First-principles data

Formula; Space group; Method; Energy above hull [meV/atom]; Cohesive energy [eV/atom]; States at Fermi level [per eV per atom]; Unenhanced Sommerfeld coefficient [mJ/(mol K²)]; Density [g/cm³]; Formation energy with spin-orbit coupling [eV/atom]
Tl3CuAu2Cl9; P-3m1; r²SCAN+rVV10; 31; 2.87; 0.17; 6.0; 6.38; -0.793